[rVV10] Hf2TaMoS4Se4 [C2/m] (remark: not the ground state): density of electronic states g(E) within roughly 0.4 eV on either side of the Fermi level = 0.394 states/eV per atom, DOS spin polarization near EF = 18.74 %, Voigt–Reuss–Hill shear modulus = 24.53 GPa, Hill-averaged Young's modulus = 59.10 GPa, max. atomic spin moment ms = 1.522 μ_B, Poisson's ratio (Voigt–Reuss–Hill average) = 0.204
[a dielectric-dependent hybrid+SOC] β-Al0.25In0.25Ga1.5O3/β-(Al0.625Ga0.375)2O3 on β-Al0.25Ga1.75O3(010): ΔEc (β-(Al0.625Ga0.375)2O3 relative to β-Al0.25In0.25Ga1.5O3) = 1.338 eV, computed bandgap of β-Al0.25In0.25Ga1.5O3 = 5.039 eV, computed bandgap of β-(Al0.625Ga0.375)2O3 = 6.448 eV